First-principles data

[r²SCAN] FeMgSc3 (Pmma): field gradient Vzz (Mg) = 0.63 ×10²¹ V/m², field gradient's asymmetry (Mg) = 0.48, quadrupole coupling size (Mg) = 3.02 MHz, highest NQR line (Mg) = 0.871 MHz, field gradient Vzz (Fe) = 4.41 ×10²¹ V/m², field gradient's asymmetry (Fe) = 0.45
[r²SCAN] AlPtHf (P-62c): field gradient Vzz (Al) = 1.06 ×10²¹ V/m², field gradient's asymmetry (Al) = 0.43
[r²SCAN+U+rVV10] Ga2MnBr8 (C2/m): field gradient Vzz (Mn) = 1.63 ×10²¹ V/m², field gradient's asymmetry (Mn) = 0.41, quadrupole coupling size (Mn) = 13.0 MHz, highest NQR line (Mn) = 3.79 MHz, field gradient Vzz (Ga) = -3.94 ×10²¹ V/m², field gradient's asymmetry (Ga) = 0.62
[r²SCAN] InPt4La (Cmmm): field gradient Vzz (La) = 15.2 ×10²¹ V/m², field gradient's asymmetry (La) = 0.37, quadrupole coupling size (La) = 75.9 MHz, highest NQR line (La) = 16.0 MHz, field gradient Vzz (In) = -13.5 ×10²¹ V/m², field gradient's asymmetry (In) = 0.72